Within r2SCAN, quasi-harmonic to first order, monoclinic MgNaO6ScW (P2_1) is found to have a thermal expansion along c at 300 K by r2SCAN of 13.4 10⁻⁶/K. triclinic MoNb12O33 (P1) was studied in r²SCAN, where its mean Bader basin volume (Nb) equals 9.3 Å³, its mean Bader basin volume (Mo) equals 10.4 Å³ and its mean Bader basin volume (O) equals 15.1 Å³.